DFT results

FeF4 (space group No. 14); HSE06 hybrid DFT; calculated direct band gap 3.35 eV
Ca3HfO5 (space group No. 12); r2SCAN meta-GGA; calculated direct band gap 4.56 eV
ZnSeF (space group No. 5); HSE06 hybrid DFT; calculated direct band gap 2.76 eV; calculated electronic band gap E_g with SOC included 2.47 eV
C12H12CrO6 (space group No. 161); HSE06 hybrid DFT; calculated direct band gap 4.58 eV; calculated electronic band gap E_g with SOC included 4.57 eV
CaAgAs (space group No. 11); HSE06 hybrid DFT; calculated direct band gap 0.10 eV; calculated electronic band gap E_g with SOC included 0.09 eV; calculated E_g^dir (with SOC) 0.09 eV
Rb2B4O5(OH)4·H2O (space group No. 2); HSE06 hybrid DFT; calculated direct band gap 7.00 eV; calculated electronic band gap E_g with SOC included 6.95 eV
Bi3GaSe6 (space group No. 12); r2SCAN+rVV10; calculated direct band gap 1.50 eV
Rb3Li2RhF9 (space group No. 164); HSE06 hybrid DFT; calculated direct band gap 2.36 eV